Simulation summary

rhombohedral CaAgTeBr (space group R-3m, no. 166), in the CaAgTeI lattice by r2SCAN → electron effective mass 0.31 electron masses
rhombohedral Sr3TaVO8 (space group R3m, no. 160) by HISS → electron effective mass 4.13 electron masses
monoclinic YScPt2Sb2 (space group Pm, no. 6) by r2SCAN → electron effective mass 0.91 electron masses
triclinic Zn6SiGe2O12 (space group P1, no. 1) by AM05+U → electron effective mass 0.33 electron masses